Simulation summary

We ran r2SCAN+rVV10 on Rb2CeAg2Se4 [C2/m, monoclinic] and found that its ratio of bulk to shear moduli (K/G) is 1.90, its longitudinal elastic wave velocity (v_l) is 3.28 km/s, its shear sound velocity is 1.83 km/s, its average speed of sound is 2.03 km/s, its Debye characteristic temperature is 200 K and its κ_min is 0.42 W m-1 K-1.

We ran r2SCAN+rVV10 on AgNbS3 [P-1] and found that its ratio of bulk to shear moduli (K/G) is 2.27, its longitudinal elastic wave velocity (v_l) is 3.71 km/s, its shear sound velocity is 1.95 km/s, its average speed of sound is 2.18 km/s, its Debye characteristic temperature is 244 K and its κ_min is 0.59 W m-1 K-1.

When BaMgCo2F8 [P-1] is calculated with r2SCAN+U, the ratio of bulk to shear moduli (K/G) is 2.14, the longitudinal elastic wave velocity (v_l) is 4.58 km/s, the shear sound velocity is 2.46 km/s, the average speed of sound is 2.74 km/s, the Debye characteristic temperature is 338 K and the κ_min is 0.90 W m-1 K-1.

When Sr2Pd5Au12 [R-3m, rhombohedral] is calculated with r2SCAN meta-GGA (remark: metallic, and in good metals electrons carry most of the heat), the ratio of bulk to shear moduli (K/G) is 3.77, the longitudinal elastic wave velocity (v_l) is 3.44 km/s, the shear sound velocity is 1.52 km/s, the average speed of sound is 1.72 km/s, the Debye characteristic temperature is 192 K and the κ_min is 0.51 W m-1 K-1.

Experiment gives CdO (cubic, Fm-3m) a Debye temperature of 415 K. We ran r2SCAN meta-GGA on cadmium oxide (CdO) [R3m, rhombohedral] and found that its ratio of bulk to shear moduli (K/G) is 6.53, its longitudinal elastic wave velocity (v_l) is 4.44 km/s, its shear sound velocity is 1.58 km/s, its average speed of sound is 1.80 km/s, its Debye characteristic temperature is 211 K and its κ_min is 0.66 W m-1 K-1.

When Sc4MgPdAl2 [R-3m, rhombohedral] is calculated with r2SCAN meta-GGA (remark: metallic, and in good metals electrons carry most of the heat), the ratio of bulk to shear moduli (K/G) is 1.83, the longitudinal elastic wave velocity (v_l) is 6.03 km/s, the shear sound velocity is 3.39 km/s, the average speed of sound is 3.77 km/s, the Debye characteristic temperature is 415 K and the κ_min is 0.97 W m-1 K-1.

When Sc2NiSi2 [C2/m, monoclinic] is calculated with r2SCAN meta-GGA (remark: metallic, and in good metals electrons carry most of the heat), the ratio of bulk to shear moduli (K/G) is 1.63, the longitudinal elastic wave velocity (v_l) is 7.33 km/s, the shear sound velocity is 4.26 km/s, the average speed of sound is 4.73 km/s, the Debye characteristic temperature is 558 K and the κ_min is 1.4 W m-1 K-1.

We ran r2SCAN+U on ZnNi2O4 [I41/amd] and found that its ratio of bulk to shear moduli (K/G) is 2.63, its longitudinal elastic wave velocity (v_l) is 6.80 km/s, its shear sound velocity is 3.42 km/s, its average speed of sound is 3.83 km/s, its Debye characteristic temperature is 532 K and its κ_min is 1.6 W m-1 K-1.

We ran r2SCAN meta-GGA on NiRhCu2 [P4mm, tetragonal] (remark: metallic, and in good metals electrons carry most of the heat) and found that its ratio of bulk to shear moduli (K/G) is 2.62, its longitudinal elastic wave velocity (v_l) is 5.40 km/s, its shear sound velocity is 2.72 km/s, its average speed of sound is 3.05 km/s, its Debye characteristic temperature is 397 K and its κ_min is 1.2 W m-1 K-1.

We ran r2SCAN meta-GGA on Mg2ZnBN3 [P63/mmc] and found that its ratio of bulk to shear moduli (K/G) is 2.66, its longitudinal elastic wave velocity (v_l) is 7.39 km/s, its shear sound velocity is 3.70 km/s, its average speed of sound is 4.15 km/s, its Debye characteristic temperature is 538 K and its κ_min is 1.6 W m-1 K-1.

We ran r2SCAN meta-GGA on GdBe13 [Fm-3c, cubic] (remark: metallic, and in good metals electrons carry most of the heat) and found that its ratio of bulk to shear moduli (K/G) is 0.85, its longitudinal elastic wave velocity (v_l) is 9.18 km/s, its shear sound velocity is 6.20 km/s, its average speed of sound is 6.77 km/s, its Debye characteristic temperature is 951 K and its κ_min is 2.7 W m-1 K-1.

We ran r2SCAN meta-GGA on La3RuAu2 [Cmmm, orthorhombic] (remark: metallic, and in good metals electrons carry most of the heat) and found that its ratio of bulk to shear moduli (K/G) is 6.76, its longitudinal elastic wave velocity (v_l) is 2.97 km/s, its shear sound velocity is 1.04 km/s, its average speed of sound is 1.19 km/s, its Debye characteristic temperature is 120 K and its κ_min is 0.33 W m-1 K-1.